Calculated properties

At the r²SCAN and r²SCAN+rVV10 level, triclinic MgGa2TeSe3 (#1) shows a largest ωLO among the polar modes of 307 cm⁻¹.